| Formula | Symmetry | System | Functional | Result | measured |
|---|---|---|---|---|---|
| B2 CoFe | Pm-3m | (111)-oriented surface, top layer half a layer of Fe, then Co | r2SCAN | E_surf 3.10 J/m^2 | - |
| K3Mn4F12 | Im-3m | - | r²SCAN+U | potassium electric field gradient (Vzz) 0.50 ×10²¹ V/m²; η of the EFG at K 0.00; magnitude of the K quadrupole coupling constant 0.736 MHz; highest-frequency K NQR line 0.368 MHz; manganese electric field gradient (Vzz) 0.94 ×10²¹ V/m²; η of the EFG at Mn 0.00 | - |
| Fe-Co compound FeCo3 | C2/m | - | r2SCAN | iron site moment 2.99 Bohr magnetons | - |
| half-Heusler BiLiMg | F-43m | - | HSE06 | theoretical band gap 1.12 eV | band gap = 0.4 eV (antifluorite type) |